First-principles data

- rhombohedral AlGa<sub>2</sub>BN<sub>4</sub> (R3m): PBEsol static k value 12.1
- orthorhombic Ga<sub>2</sub>Ca<sub>2</sub>O<sub>5</sub> (Ima2): r2SCAN static k value 13.5